Simulation summary

- orthorhombic In3Ca4Ge (Pmm2): DFT (r2SCAN) volume 29 Å³/atom
- Fm-3m KCl(100) on Fdd2 PtF4(010): r2SCAN+rVV10 ideal work of separation 0.375 J m⁻², closest atomic contact across the interface 2.54 Å, interface dipole barrier -2.86 eV
- MnFe2Co9 (P4/mmm): SevenNet-l3i5 (machine-learned potential) bulk modulus B 220 GPa
- rhombohedral InGeTe3 (R-3), O dopant on a Te site (O_{Te}): r2SCAN+rVV10 with HSE06 band edges zero-phonon energy for hole capture at a centre of charge -2 0.88 eV, d_FC (hole capture, initial charge state -2) 0.38 eV, ⟨ħω⟩ (h⁺ capture, initial q = -2) 16 meV, classical hole capture barrier (q = -2) 0.17 eV, PL peak position for radiative hole capture by the -2 charge state 0.50 eV, luminescence band width at 300 K for capture of a hole by the defect with charge -2 0.33 eV
- hexagonal SrIn2P2(0001)/monoclinic HfZrO4(001) [ferroelectric hafnia (100)] interface: r2SCAN+rVV10 with HSE06 band edges hole barrier from SrIn2P2 into HfZrO4 3.89 eV, electron barrier from HfZrO4 into SrIn2P2 -0.823 eV
- LaBiO3 (C2/m): DFT (r2SCAN) theoretical minimum direct band gap 3.008 eV
- orthorhombic Ga3Pt4La2 (Cmce): DFT (r2SCAN) interband part of Im ε(ω) at a photon energy of 3 eV 14, interband part of Im ε(ω) at a photon energy of 5 eV 8.7
- FeIn(AsO4)2 (I-4m2): r2SCAN+U ΔE to next VB (same spin) 0.04 eV
- CdBr2, free-standing 2D crystal, +2% in-plane uniaxial strain perpendicular to the shortest lattice vector, other dimensions fixed: DFT (r2SCAN) strain-induced change in total energy 1.281 meV atom⁻¹, uniaxial stress as force per unit width (positive for tension) 0.565 N/m
- L21 AlCo2Ti, uniaxial strain ∥ [001]: +1%: DFT (LDA) volume 12 Å³/atom
- monoclinic OsCuBaO6 (C2): DFT (r2SCAN) volume 15 Å³/atom
- tetragonal Sn4AgIr3La2 (P-4m2): DFT (r2SCAN) real part of the dielectric function at 633 nm -1.2, imaginary permittivity ε″ at 633 nm 13
- orthorhombic PbCsBr3 (Pnma): revPBE isotropic shear modulus 6.41 GPa, Young's modulus (isotropic average) 16.8 GPa, polycrystalline Poisson's ratio ν 0.308, elastic constant C11 22.8 GPa, elastic constant C12 8.2 GPa, elastic constant C13 13.1 GPa [experiment: Young's modulus 15.8 GPa]
- monoclinic Y2La16Mg9 (C2/m), close dopant pair: DFT (r2SCAN) density of electronic states g(E) within roughly 0.4 eV on either side of the Fermi level 1.154 states/eV per atom, pair binding energy (negative = bound) -0.013 eV
- FeSn4 (P4/mmm): DFT (r2SCAN) minimum site-exchange energy of two unlike atoms 2.60 eV
- Hg2As3Br (C2/c): r2SCAN+rVV10 modulus of rigidity 20.2 GPa, Young's modulus of elasticity 53.0 GPa, Poisson ratio 0.31, density 7.68 g/cm³, B 45.3 GPa, universal anisotropy 1.4
- monoclinic GaGeTe (C2/m): rVV10 theoretical band gap E_g 0.0 eV
- Hg2Mg4SeTe5 (P3m1), -0.8% uniaxial strain along [11-20]: DFT-PBEsol volume 33 Å³/atom
- clinopyroxene ZnCaGe2O6 (C2/c), Ca-on-Zn antisite defect (Ca_{Zn}), under the most favorable growth conditions for the defect: r2SCAN with HSE06 band edges ΔH_f (E_F = E_VBM + E_g/2) 0.43 eV
- PdIn6Ga2O8 (Fm-3m): hybrid DFT (HSE06) theoretical band gap E_g 1.9 eV
- trigonal ReCs2F6 (P-3m1): DFT (r2SCAN) theoretical band gap E_g 2.7 eV
- trigonal SnCeLiBr6 (P-31c): r2SCAN+U unsigned on-site spin magnetic moment (Ce, w/ SOC) 1.00 μ_B, spin contribution to the total magnetic moment with SOC 0.99 μB per formula unit
- RbGeBr3 (Pna21): r2SCAN+rVV10 and r2SCAN (remark: signs depend on the cell's orientation) piezoelectric matrix element d15 (strain-charge form) -20.9 pC/N, piezoelectric matrix element d24 (strain-charge form) -16.0 pC/N, piezoelectric matrix element d31 (strain-charge form) -2.5 pC/N, piezoelectric matrix element d32 (strain-charge form) 2.9 pC/N, piezoelectric matrix element d33 (strain-charge form) -12.0 pC/N
- trigonal RuLiKBr6 (P312): r2SCAN+rVV10 shifted to the HSE06 gap ordinary refractive index at 589 nm 2.41, refractive index n_c at 589 nm 2.06